First-principles data

Compound  Space group  Method  Result  measured
GaAlCl4  Pnna  r²SCAN+rVV10  heat capacity at constant volume (50 K) 66.0 J/(mol K); heat capacity at constant volume (100 K) 99.0 J/(mol K); heat capacity at constant volume (200 K) 125.4 J/(mol K); heat capacity at constant volume (298 K) 136.2 J/(mol K); heat capacity at constant volume (600 K) 145.8 J/(mol K); heat capacity at constant volume (1000 K) 148.2 J/(mol K)  -
B1 HfN  -  r²SCAN, harmonic  upper edge divided by lower edge of the lowest-frequency gap in the r2SCAN phonon spectrum (set to 1 without a gap) 2.71; ZPVE (r²SCAN) 58.2 meV/atom; entropy of lattice vibrations at 298 K at the r2SCAN level 46.4 J/(mol K)  standard entropy 45 J/(mol K) (298 K)
La3Cu2In3  P-62m  DFT (r2SCAN)  E above hull 78 meV/atom; cohesive energy 3.78 eV atom⁻¹; density of states at the Fermi level 0.58 per eV per atom; bare linear specific-heat coefficient γ_b 10.88 mJ/(mol K²); mass density 7.03 g/cm³  -
Mn3In2Cl8  C2/m  r²SCAN+U+rVV10  S_vib(50 K) 92 J/(mol K); S_vib(100 K) 218 J/(mol K); S_vib(200 K) 404 J/(mol K); S_vib(298 K) 525 J/(mol K); S_vib(600 K) 748 J/(mol K); S_vib(1000 K) 911 J/(mol K)  -
IrCoZn2  P4/mmm  PBEsol+DMFT  Sommerfeld coefficient γ 24.636 mJ/(mol K²)  -
Co2MnS4  P4122  DFT (r2SCAN)  E above hull 30 meV/atom; cohesive energy 4.16 eV atom⁻¹; density of states at the Fermi level 0.32 per eV per atom; bare linear specific-heat coefficient γ_b 5.32 mJ/(mol K²); mass density 4.47 g/cm³  -
Rh2Ni3  I4/mmm  PBEsol+DMFT  Sommerfeld coefficient γ 35.770 mJ/(mol K²)  -
La2Ni12P7  P-6  DFT (r2SCAN)  E above hull 60 meV/atom; cohesive energy 4.92 eV atom⁻¹; density of states at the Fermi level 0.44 per eV per atom; bare linear specific-heat coefficient γ_b 21.8 mJ/(mol K²); mass density 7.39 g/cm³  -
ZnRuO4  P2/c  DFT (r2SCAN)  S_vib(50 K) 6.0 J/(mol K); S_vib(100 K) 25.8 J/(mol K); S_vib(200 K) 72.0 J/(mol K); S_vib(298 K) 113.4 J/(mol K); S_vib(600 K) 202.8 J/(mol K); S_vib(1000 K) 275.4 J/(mol K)  -
HfAuAl  P-62m  DFT (r2SCAN)  E above hull 0.0 meV/atom; cohesive energy 5.09 eV atom⁻¹; density of states at the Fermi level 0.27 per eV per atom; bare linear specific-heat coefficient γ_b 1.92 mJ/(mol K²); mass density 12.27 g/cm³; ΔE_f with SOC -0.675 eV atom⁻¹  -
Sc2HfCuAu2Zn3  Amm2  DFT (r2SCAN)  E above hull 17 meV/atom; cohesive energy 3.80 eV atom⁻¹; density of states at the Fermi level 0.64 per eV per atom; bare linear specific-heat coefficient γ_b 13.50 mJ/(mol K²); mass density 9.85 g/cm³; ΔE_f with SOC -0.542 eV atom⁻¹  -
Hf2Zn3  Cmcm  DFT (r2SCAN)  E above hull 22 meV/atom; cohesive energy 3.68 eV atom⁻¹; density of states at the Fermi level 0.63 per eV per atom; bare linear specific-heat coefficient γ_b 7.45 mJ/(mol K²); mass density 10.69 g/cm³; ΔE_f with SOC -0.249 eV atom⁻¹  -
La2Zr2O5S2  I4/mmm  DFT (r2SCAN)  heat capacity at constant volume (50 K) 40 J/(mol K); heat capacity at constant volume (100 K) 113 J/(mol K); heat capacity at constant volume (200 K) 196 J/(mol K); heat capacity at constant volume (298 K) 230 J/(mol K); heat capacity at constant volume (600 K) 261 J/(mol K); heat capacity at constant volume (1000 K) 270 J/(mol K)  -
Fe2AuO  Ima2  DFT (r2SCAN)  E above hull 236 meV/atom; cohesive energy 4.38 eV atom⁻¹; density of states at the Fermi level 0.34 per eV per atom; bare linear specific-heat coefficient γ_b 3.24 mJ/(mol K²); mass density 10.07 g/cm³; ΔE_f with SOC -0.485 eV atom⁻¹  -
Ag2TeSe3  Cc  r²SCAN+rVV10  E above hull 4 meV/atom; cohesive energy 2.90 eV atom⁻¹; density of states at the Fermi level 0.06 per eV per atom; bare linear specific-heat coefficient γ_b 0.84 mJ/(mol K²); mass density 7.05 g/cm³; ΔE_f with SOC -0.071 eV atom⁻¹  -
Co2Ni4CuPt3  C2  PBEsol+DMFT  Sommerfeld coefficient γ 171.4 mJ/(mol K²)  -